We ran r2SCAN-L on MgCaO2 (space group P4/nmm, #129) and found that its formation energy is -2.79 eV atom⁻¹.
We ran r²SCAN on HfLa4N5 (space group I4, #79) and found that its formation energy is -1.60 eV atom⁻¹.
When Ni2BaSi (space group Pmmn, #59) is calculated with TM (remark: doubtful: it includes the strain energy of another functional's geometry), the formation energy is -0.44 eV atom⁻¹.
When Sn4AgRh2 (space group R-3m, #166) is calculated with r²SCAN, the formation energy is -0.29 eV atom⁻¹.
When W7Ge3 (space group P4/nmm, #129) (without spin polarization) is calculated with r²SCAN, the formation energy is 0.07 eV atom⁻¹.
We ran MACE-MPA-0 (machine-learned potential) on AgZrGe (space group I4/mmm, #139) and found that its formation energy is -0.47 eV atom⁻¹.
We ran r²SCAN on GaZn3Cu4La2 (space group P-4m2, #115) and found that its formation energy is -0.30 eV atom⁻¹.
We ran r²SCAN on Y6AsSe5 (space group C2/m, #12) and found that its formation energy is -2.01 eV atom⁻¹.
We ran r2SCAN+rVV10 on C30H30CoN4O10 (space group P-1) and found that its formation energy is -0.19 eV atom⁻¹.
We ran mBEEF on Hf3TiC2N2 (space group Cmmm) (remark: doubtful: it includes the strain energy of another functional's geometry) and found that its formation energy is -1.46 eV atom⁻¹.
When InTa4C2P (space group P-6m2, #187) is calculated with GGA-PBEsol, the formation energy is -0.66 eV atom⁻¹.
When InAu2Ni (space group P4/mmm, #123) is calculated with HSE (remark: doubtful: it includes the strain energy of another functional's geometry), the formation energy is -0.09 eV atom⁻¹.
We ran LAK on GaHg2CuTe4 (space group I-42m, #121) (remark: doubtful: it includes the strain energy of another functional's geometry) and found that its formation energy is -0.18 eV atom⁻¹.
When Rb2Pu3VO12 (space group P1) is calculated with r²SCAN, the formation energy is -2.61 eV atom⁻¹.
When InAsTe3 (space group P2_1/m, #11) is calculated with r2SCAN+rVV10, the formation energy is -0.19 eV atom⁻¹.
When InPd2Zn (space group P4/mmm, #123) is calculated with LDA, the formation energy is -0.54 eV atom⁻¹.
When MoCu2Br6 (space group R-3, #148) is calculated with rev-vdW-DF2, the formation energy is -0.62 eV atom⁻¹.
When MgYZnGe2 (space group P3m1) is calculated with r2SCAN+SOC, the formation energy is -0.49 eV atom⁻¹.
We ran r²SCAN on Zn2ULaSb2O2 (space group P4mm, #99) and found that its formation energy is -1.75 eV atom⁻¹.
When Ga3AlAg4Se8 (space group C2, #5) is calculated with HSE, the formation energy is -0.63 eV atom⁻¹.
We ran r²SCAN on PaBa2N3 (space group C2/m, #12) and found that its formation energy is -1.30 eV atom⁻¹.
We ran r²SCAN on Au4Sr3 (space group Immm, #71) and found that its formation energy is -0.81 eV atom⁻¹.
When Cs3TlAu6S5 (space group P31m) is calculated with r2SCAN+rVV10, the formation energy is -0.61 eV atom⁻¹.
We ran r2SCAN+rVV10 on Ba5Bi2O2 (space group P4/mmm) and found that its formation energy is -1.93 eV atom⁻¹.
We ran HSE on a sheet of CaTlSCl (space group R3m) (1 layer) (remark: doubtful: it includes the strain energy of another functional's geometry) and found that its formation energy is -1.65 eV atom⁻¹.
We ran GGA-PBEsol on Al3OsHf2 (space group P6_3/mmc, #194) and found that its formation energy is -0.56 eV atom⁻¹.
When TaMoVO6 (space group P4_2nm, #102) is calculated with r2SCAN+rVV10 (remark: not the ground state; doubtful: it includes the strain energy of another functional's geometry), the formation energy is -2.66 eV atom⁻¹.
When K2Na2SiO4 (space group C2/m) is calculated with SCAN (remark: doubtful: it includes the strain energy of another functional's geometry), the formation energy is -1.76 eV atom⁻¹.
We ran MACE-MPA-0 (machine-learned potential) on MgAlIn2 (space group I-4m2) and found that its formation energy is 0.04 eV atom⁻¹.
When Mn3V3Si2 (space group R32, #155) is calculated with r²SCAN, the formation energy is -0.41 eV atom⁻¹.
When CoMnVSi (space group F-43m, #216) is calculated with r²SCAN, the formation energy is -0.40 eV atom⁻¹.
We ran r2SCAN+rVV10 on InTl4K3Br8 (space group R-3m, #166) and found that its formation energy is -1.28 eV atom⁻¹.